Calculated properties

[r2SCAN] intermetallic BaGa2Sn2 [I4/mmm]: energy above hull (E_hull) = 52 meV per atom, E_coh per atom = 3.26 eV per atom, total density of states (TDOS) at EF = 0.35 per eV per atom, unenhanced Sommerfeld coefficient γ = 4.10 mJ/(mol K²), volumetric mass density = 6.17 g cm⁻³, formation enthalpy with spin-orbit coupling = -0.411 eV per atom
[r2SCAN] BaSr6Ca3 [P-1]: energy above hull (E_hull) = 28 meV per atom, E_coh per atom = 1.89 eV per atom, total density of states (TDOS) at EF = 0.99 per eV per atom, unenhanced Sommerfeld coefficient γ = 23.4 mJ/(mol K²), volumetric mass density = 2.43 g cm⁻³
[r2SCAN] intermetallic HfCo4Ni [F-43m]: energy above hull (E_hull) = 97 meV per atom, E_coh per atom = 5.11 eV per atom, total density of states (TDOS) at EF = 1.15 per eV per atom, unenhanced Sommerfeld coefficient γ = 16.26 mJ/(mol K²), volumetric mass density = 10.56 g cm⁻³, formation enthalpy with spin-orbit coupling = -0.130 eV per atom
[r2SCAN] MgZrTi [P4/nmm]: energy above hull (E_hull) = 31 meV per atom, E_coh per atom = 4.01 eV per atom, total density of states (TDOS) at EF = 0.98 per eV per atom, unenhanced Sommerfeld coefficient γ = 6.90 mJ/(mol K²), volumetric mass density = 4.33 g cm⁻³
[r2SCAN] intermetallic LaHfSn3 [P63/mmc]: energy above hull (E_hull) = 33 meV per atom, E_coh per atom = 4.58 eV per atom, total density of states (TDOS) at EF = 0.25 per eV per atom, unenhanced Sommerfeld coefficient γ = 2.90 mJ/(mol K²), volumetric mass density = 8.21 g cm⁻³, formation enthalpy with spin-orbit coupling = -0.569 eV per atom
[r2SCAN] Rh3InSnSe2 (rhodium indium tin selenide) [R-3m]: energy above hull (E_hull) = 27 meV per atom, E_coh per atom = 4.36 eV per atom, total density of states (TDOS) at EF = 0.20 per eV per atom, unenhanced Sommerfeld coefficient γ = 3.36 mJ/(mol K²), volumetric mass density = 8.86 g cm⁻³, formation enthalpy with spin-orbit coupling = -0.490 eV per atom
[r2SCAN+rVV10] La8P3OTe4 [R-3m]: energy above hull (E_hull) = 96 meV per atom, E_coh per atom = 5.56 eV per atom, total density of states (TDOS) at EF = 0.43 per eV per atom, unenhanced Sommerfeld coefficient γ = 16.2 mJ/(mol K²), volumetric mass density = 6.19 g cm⁻³, formation enthalpy with spin-orbit coupling = -1.975 eV per atom
[r2SCAN] intermetallic BaGa2Al2 [I4/mmm]: energy above hull (E_hull) = 42 meV per atom, E_coh per atom = 3.38 eV per atom, total density of states (TDOS) at EF = 0.29 per eV per atom, unenhanced Sommerfeld coefficient γ = 3.40 mJ/(mol K²), volumetric mass density = 4.76 g cm⁻³
[r2SCAN] La9InSn2 [P4/mmm]: energy above hull (E_hull) = 0.0 meV per atom, E_coh per atom = 4.19 eV per atom, total density of states (TDOS) at EF = 1.15 per eV per atom, unenhanced Sommerfeld coefficient γ = 32.6 mJ/(mol K²), volumetric mass density = 6.84 g cm⁻³, formation enthalpy with spin-orbit coupling = -0.500 eV per atom
[r2SCAN] intermetallic HfRuRhIn [F-43m]: energy above hull (E_hull) = 0.0 meV per atom, E_coh per atom = 5.87 eV per atom, total density of states (TDOS) at EF = 0.10 per eV per atom, unenhanced Sommerfeld coefficient γ = 0.96 mJ/(mol K²), volumetric mass density = 12.5 g cm⁻³, formation enthalpy with spin-orbit coupling = -0.750 eV per atom
[r2SCAN] Mg5ZrAg6 [Immm]: energy above hull (E_hull) = 59 meV per atom, E_coh per atom = 2.76 eV per atom, total density of states (TDOS) at EF = 0.41 per eV per atom, unenhanced Sommerfeld coefficient γ = 11.5 mJ/(mol K²), volumetric mass density = 6.42 g cm⁻³
[r2SCAN] intermetallic FeNi6Al3 [P21/m]: energy above hull (E_hull) = 68 meV per atom, E_coh per atom = 4.74 eV per atom, total density of states (TDOS) at EF = 0.59 per eV per atom, unenhanced Sommerfeld coefficient γ = 13.9 mJ/(mol K²), volumetric mass density = 7.11 g cm⁻³
[r2SCAN+rVV10] intermetallic IrBi4 [R-3m]: energy above hull (E_hull) = 66 meV per atom, E_coh per atom = 3.53 eV per atom, total density of states (TDOS) at EF = 0.23 per eV per atom, unenhanced Sommerfeld coefficient γ = 2.75 mJ/(mol K²), volumetric mass density = 10.74 g cm⁻³, formation enthalpy with spin-orbit coupling = 0.084 eV per atom
[r2SCAN] CaAgAu [Imm2]: energy above hull (E_hull) = 31 meV per atom, E_coh per atom = 3.34 eV per atom, total density of states (TDOS) at EF = 0.32 per eV per atom, unenhanced Sommerfeld coefficient γ = 2.25 mJ/(mol K²), volumetric mass density = 8.45 g cm⁻³, formation enthalpy with spin-orbit coupling = -0.549 eV per atom
[r2SCAN] intermetallic Ca2Ga3Al [Fmmm]: energy above hull (E_hull) = 36 meV per atom, E_coh per atom = 3.22 eV per atom, total density of states (TDOS) at EF = 0.46 per eV per atom, unenhanced Sommerfeld coefficient γ = 6.54 mJ/(mol K²), volumetric mass density = 3.77 g cm⁻³
[r2SCAN] intermetallic Pd7Cu4Ga [P-3m1]: energy above hull (E_hull) = 41 meV per atom, E_coh per atom = 4.15 eV per atom, total density of states (TDOS) at EF = 0.37 per eV per atom, unenhanced Sommerfeld coefficient γ = 10.4 mJ/(mol K²), volumetric mass density = 10.78 g cm⁻³